Calculated properties

Formula, Space group, Functional, Result, experiment
Ca2MgWO6, P21/c, r2SCAN, shear modulus 86.9 GPa; Young's modulus 219 GPa; Poisson ratio 0.26; density 5.52 g/cm³; hydrostatic bulk modulus 150 GPa; universal anisotropy index 0.07, -
CuNb2O6, P-1, r2SCAN, shear modulus 52.8 GPa; Young's modulus 136 GPa; Poisson ratio 0.29; density 5.13 g/cm³; hydrostatic bulk modulus 95.4 GPa; universal anisotropy index 1.3, CuNb2O6 (phase not stated): density 5.6 g/cm³
K3Yb(SO4)3, Cc, r2SCAN, shear modulus 18.9 GPa; Young's modulus 48.0 GPa; Poisson ratio 0.27; density 3.33 g/cm³; hydrostatic bulk modulus 33.7 GPa; universal anisotropy index 0.35, -
LaMg4Ir, Pmma, r2SCAN, shear modulus 25.9 GPa; Young's modulus 66.5 GPa; Poisson ratio 0.28; density 5.08 g/cm³; hydrostatic bulk modulus 50.7 GPa; universal anisotropy index 1.8, -
HoCo4Ni, P-6m2, r2SCAN, shear modulus 49 GPa; Young's modulus 134 GPa, -
PtS, P6222, r2SCAN, shear modulus 46 GPa; Young's modulus 125 GPa, -
Y12Pd6Sn, Im-3, r2SCAN, shear modulus 24.3 GPa; Young's modulus 64.6 GPa; Poisson ratio 0.33; density 6.10 g/cm³; hydrostatic bulk modulus 63.7 GPa; universal anisotropy index 0.16, -
Bi6RuO12, P-1, r2SCAN, shear modulus 25 GPa; Young's modulus 68 GPa, -